{"compound": "MnCe2O2Te2", "space_group": "C2/m, #12", "method": "r2SCAN meta-GGA", "conduction-band density-of-states effective mass [mₑ]": 1.3, "Nc at 300 K [per cm³]": 3.8e+19, "CB1–CB2 separation within the CBM spin channel [eV]": 0.14, "hole mass [mₑ]": 28, "hole density-of-states effective mass [mₑ]": 17, "effective density of states in the valence band at 300 K [per cm³]": 1.7e+21}
{"compound": "(10-10)-oriented AgLa3SiS7 surface", "space_group": "P63, #173", "method": "HSE06, as a correction to r²SCAN+rVV10", "ionization energy of the lowest-energy surface (HSE06) [eV]": 6.25, "depth of the HSE06 conduction band minimum below the vacuum level [eV]": 3.48}
{"compound": "gallium monoxide", "space_group": "Pbca, #61", "method": "HSE06 hybrid DFT", "theoretical band gap [eV]": 3.23}
{"compound": "ordered Sn1.5Si1.5N4", "space_group": "C2, #5", "system": "uniaxial strain ∥ [001]: +0.5%", "method": "r2SCAN meta-GGA", "electron band mass [mₑ]": 0.27}
{"compound": "FeMn5Nb6", "space_group": "Immm, #71", "method": "r2SCAN meta-GGA", "G [GPa]": 95.5, "Young's modulus (Y) [GPa]": 251, "Poisson coefficient": 0.31, "calculated density [g/cm^3]": 8.62, "bulk modulus (K) [GPa]": 223, "universal anisotropy factor AU": 0.47}
{"compound": "In2MnF6", "space_group": "P-1, #2", "method": "r²SCAN+U", "remark": "Some of its fitted couplings may be false, so none of these values can be relied on", "mean Mn spin magnetic moment including the spin polarization it induces [μB]": 5}
{"compound": "Pd2Ba5Sb", "space_group": "I4/mcm, #140", "method": "r2SCAN meta-GGA", "electronic DOS at the Fermi energy [per eV per atom]": 0.80}
{"compound": "Na3V5O14", "space_group": "P31m", "method": "r2SCAN meta-GGA", "electron band mass [mₑ]": 2.10}
{"compound": "Y4GeTe3", "space_group": "I4/mmm", "method": "HSE06 hybrid DFT", "theoretical band gap [eV]": 0.00}
{"compound": "Ag6GeF12", "space_group": "R-3", "method": "r2SCAN meta-GGA", "nearest-neighbour Ge–F distance [Å]": 1.81, "nearest-neighbour Ag–F distance [Å]": 2.17}
{"compound": "filled skutterudite Os4ThAs12", "system": "Mössbauer signal from 189Os nuclei", "method": "r2SCAN meta-GGA", "osmium isomer shift δIS (rel. to Ir-189 source) [mm/s]": 0.48}
{"compound": "non-crystalline Se43.3Ge31Te13.7Ga12", "method": "HSE06 hybrid DFT", "remark": "a learned potential made the glass", "theoretical bandgap energy with band tails omitted [eV]": 1.885}
{"compound": "Sn2In3PdSr3", "space_group": "P-62m, #189", "method": "r2SCAN meta-GGA", "L* value": 79, "a* (CIELAB colour)": 3, "colour coordinate b*": 6, "chroma (C*ab)": 7}
{"compound": "Zn5IrNi6", "space_group": "Immm, #71", "method": "r2SCAN meta-GGA", "mean atoms-in-molecules (AIM) charge on Ni [e]": -0.12, "mean atoms-in-molecules (AIM) charge on Ir [e]": -0.70, "mean atoms-in-molecules (AIM) charge on Zn [e]": 0.28}
{"compound": "non-crystalline Te55Sb45", "method": "r²SCAN with HSE06's shift", "remark": "a learned potential made the glass; this method failed a lab check: Tauc gap, between like materials", "theoretical Tauc optical gap [eV]": 0.697}
{"compound": "non-crystalline Hf18.18N18.18O45.45Si18.18", "system": "hydrogen atom occupying an oxygen site (H_O), ⟨…⟩ over sites", "method": "HSE06 hybrid DFT", "remark": "this method missed its lab check in oxides; a learned potential made the glass; only 2 of 6 sites gave a value", "vertical charge transition level above the VBM, charge 0 to -1 [eV]": 3.88, "vertical charge transition level below the CBM, charge 0 to -1 [eV]": 0.58}